r²SCAN run on AgIn4Ga2 (Cc) finished: ⟨q_Bader⟩(Ag) = -0.54 e, ⟨q_Bader⟩(In) = 0.25 e, ⟨q_Bader⟩(Ga) = -0.22 e
HSE06 run on RuIn3 (P42/mnm), +1% biaxial strain in the (110) plane finished: ε_⊥ (normal to the (110) plane) = -0.631 %
r²SCAN run on CaMgCu (Cmcm) finished: imaginary dielectric function ε_2 (interband only) at 3 eV = 3.9, imaginary dielectric function ε_2 (interband only) at 5 eV = 2.6
HSE06 run on KNaThF6 (P-3) finished: computed minimum vertical gap between the valence and conduction bands = 9.35 eV, computed E_g (with SOC) = 9.15 eV, computed minimum direct band gap with spin-orbit coupling = 9.18 eV
r²SCAN run on MgTa2O6 (Pmn2_1) finished: Fröhlich coupling constant α for electrons = 2.37, conduction-band polaron binding energy = 200 meV, mean longitudinal optical phonon energy = 82 meV
r2SCAN with HSE06 band edges run on double perovskite Sr2MgUO6, point defect N(O), site 4e, (x, y, z) = (0.18, 0.21, 0.46), μ limit with the lowest defect E_form (remark: further charges may be stable) finished: formation energy (charge +3, Fermi level at VBM) = 0.67 eV, formation energy (charge +2, Fermi level at VBM) = 1.06 eV, formation energy (charge +1, Fermi level at VBM) = 2.42 eV, formation energy (charge 0, Fermi level at VBM) = 3.76 eV, formation energy (charge -1, Fermi level at VBM) = 5.69 eV
HSE06 run on I-42d ZnGeAs2(100) on Fd-3m Si(100), fit 2 (remark: this method missed its lab check) finished: valence band offset ΔE_v (positive if lower in Si) = 0.39 eV, conduction band offset ΔE_c (positive if lower in Si) = 0.31 eV
PBEsol + SOC run on BaIr2B2 (I4/mmm) finished: relative increase in electrical resistivity with temperature at 300 K = 0.42 % per K, electrical resistivity at 77 K = 3.1 uOhm cm, 8 nm wire resistivity at 300 K along the best of three axes = 43 uOhm cm, current-weighted MFP at 300 K = 12 nm, Drude momentum relaxation time at 300 K = 19 fs, electronic thermal conductivity LσT at 300 K (Wiedemann–Franz) = 29 W/m-K
r²SCAN run on Sc3Fe (Cmcm) finished: E_form = 0.02 eV per atom
MVS run on Al5PAs4 (R-3m), +2.4% uniaxial strain along [0001] finished: N(E) within ~0.2 eV of E_F = 0.249 states/eV per atom
r²SCAN run on NbO(PO4) (P4/n), for T = 600 K finished: Λ_median of heat-carrying phonons = 8.0 nm, median v_g (heat carriers) = 3.5 km s⁻¹, median heat-carrier lifetime = 2.3 ps
r²SCAN run on SrZn2Sb2 (P-3m1), (0001) slab finished: surface energy σ = 0.32 J/m²